Calculated properties

r2SCAN meta-GGA run on hexagonal Ca3Pd2Ag3 (P-62m) finished: unscreened plasma energy of free electrons = 5.13 eV, least unscreened plasma energy over polarisations = 4.47 eV, lowest plasmon = 7.99 eV, plasmonic quality −ε1/ε2 at 633 nm = 0.34, sunlight absorbed by an opaque piece = 37 %, daylight through a 10 nm film = 39 %
r2SCAN+rVV10 run on tetragonal LaCu2Sb2O4Se2 (I4/mmm) finished: unscreened plasma energy of free electrons = 2.01 eV, least unscreened plasma energy over polarisations = 0.58 eV, lowest plasmon = 1.11 eV, width of clear window above plasmon = 0.20 eV, sunlight absorbed by an opaque piece = 70 %, daylight through a 10 nm film = 62 %
r2SCAN+rVV10 run on tetragonal Ag3AlTe4 (I-42m) finished: unscreened plasma energy of free electrons = 2.95 eV, lowest plasmon = 1.91 eV, width of clear window above plasmon = 0.00 eV, sunlight absorbed by an opaque piece = 58 %, daylight through a 10 nm film = 91 %, width of hyperbolic range = 0.00 eV
r2SCAN meta-GGA run on LaN2 (C2/c) finished: unscreened plasma energy of free electrons = 4.94 eV, least unscreened plasma energy over polarisations = 2.93 eV, lowest plasmon = 2.47 eV, width of clear window above plasmon = 0.33 eV, sunlight absorbed by an opaque piece = 44 %
r2SCAN meta-GGA run on YbAlB4 (Cmmm) finished: unscreened plasma energy of free electrons = 3.34 eV, least unscreened plasma energy over polarisations = 2.26 eV, lowest plasmon = 19.82 eV, sunlight absorbed by an opaque piece = 48 %, daylight through a 10 nm film = 40 %, width of hyperbolic range = 0.00 eV
r2SCAN meta-GGA run on CaRu4P3 (P4/mmm) finished: unscreened plasma energy of free electrons = 4.39 eV, least unscreened plasma energy over polarisations = 3.79 eV, lowest plasmon = 20.82 eV, sunlight absorbed by an opaque piece = 43 %, daylight through a 10 nm film = 37 %, width of hyperbolic range = 0.00 eV
r2SCAN meta-GGA run on cubic Ba2HfIrO6 (Fm-3m) finished: unscreened plasma energy of free electrons = 1.95 eV, lowest plasmon = 0.93 eV, width of clear window above plasmon = 1.67 eV, sunlight absorbed by an opaque piece = 81 %, daylight through a 10 nm film = 92 %, mean interband ε2 from 800 to 2500 nm = 0.15
r2SCAN meta-GGA run on hexagonal ScCoGe (P-62m) finished: unscreened plasma energy of free electrons = 2.45 eV, lowest plasmon = 17.06 eV, sunlight absorbed by an opaque piece = 50 %, daylight through a 10 nm film = 24 %, mean interband ε2 from 800 to 2500 nm = 21
r2SCAN meta-GGA run on monoclinic La2Cu2Zn3 (C2/m) finished: unscreened plasma energy of free electrons = 3.81 eV, least unscreened plasma energy over polarisations = 3.07 eV, lowest plasmon = 12.08 eV, plasmonic quality −ε1/ε2 at 633 nm = 0.44, sunlight absorbed by an opaque piece = 33 %, daylight through a 10 nm film = 22 %
r2SCAN meta-GGA run on TiNiSi-type YbPdSb finished: unscreened plasma energy of free electrons = 2.84 eV, least unscreened plasma energy over polarisations = 2.42 eV, lowest plasmon = 13.62 eV, sunlight absorbed by an opaque piece = 56 %, daylight through a 10 nm film = 38 %, width of hyperbolic range = 0.00 eV
r2SCAN meta-GGA run on hexagonal Mg2Pt3Ge (P6_3/mmc) finished: unscreened plasma energy of free electrons = 4.21 eV, least unscreened plasma energy over polarisations = 3.36 eV, lowest plasmon = 16.18 eV, plasmonic quality −ε1/ε2 at 633 nm = 0.16, sunlight absorbed by an opaque piece = 41 %, daylight through a 10 nm film = 26 %
r2SCAN meta-GGA run on YPS (P4/nmm) finished: unscreened plasma energy of free electrons = 5.01 eV, least unscreened plasma energy over polarisations = 0.38 eV, lowest plasmon = 18.66 eV, plasmonic quality −ε1/ε2 at 633 nm = 0.36, sunlight absorbed by an opaque piece = 49 %
r2SCAN+rVV10 run on orthorhombic Y4PtTe3 (Cmmm) finished: unscreened plasma energy of free electrons = 2.41 eV, least unscreened plasma energy over polarisations = 2.00 eV, lowest plasmon = 14.92 eV, sunlight absorbed by an opaque piece = 62 %, daylight through a 10 nm film = 55 %, width of hyperbolic range = 0.00 eV
r2SCAN meta-GGA run on Pd2Be (I4/mmm) finished: unscreened plasma energy of free electrons = 7.17 eV, least unscreened plasma energy over polarisations = 6.62 eV, lowest plasmon = 23.24 eV, plasmonic quality −ε1/ε2 at 633 nm = 0.47, sunlight absorbed by an opaque piece = 32 %, daylight through a 10 nm film = 29 %
r2SCAN meta-GGA run on rhombohedral Ba2Au17 (R-3m) finished: unscreened plasma energy of free electrons = 3.60 eV, least unscreened plasma energy over polarisations = 3.03 eV, plasmonic quality −ε1/ε2 at 633 nm = 0.91, sunlight absorbed by an opaque piece = 33 %, daylight through a 10 nm film = 40 %, width of hyperbolic range = 0.00 eV
r2SCAN meta-GGA run on hexagonal SrAg4In6 (P-6m2) finished: unscreened plasma energy of free electrons = 4.76 eV, least unscreened plasma energy over polarisations = 4.43 eV, lowest plasmon = 10.40 eV, plasmonic quality −ε1/ε2 at 633 nm = 0.98, sunlight absorbed by an opaque piece = 23 %, daylight through a 10 nm film = 20 %